Simulation summary

Compound & Space group & Theory & Result \\
\hline
monoclinic cadmium tetraphosphide & P2$_{1}$/c & DFT-PBEsol & cell volume V 200.7 Å³; number of formula units Z 2; volume per atom 20.07 Å³ \\
tetragonal La-Y-Mg-Ga compound LaYMgGa & P4mm & DFT-PBEsol & cell volume V (4 atoms) 103.5 Å³ \\
tetragonal iron trigallide & P4$_{2}$/mnm & DFT-PBE & cell volume V (16 atoms) 257.9 Å³ \\
triclinic C$_{10}$H$_{12}$Cl$_{2}$CuN$_{4}$O$_{2}$ & P$\bar{1}$ & r²SCAN+D3(BJ) & volume of the unit cell 309.6 Å³; number of atoms in the cell 31 \\